{"compound": "Fe3NiRh4", "space_group": "Pmmm", "method": "DFT-r2SCAN", "ρλ along the worst axis [×10⁻¹⁶ Ω m²]": 14.5, "transport spin polarization [%]": 67}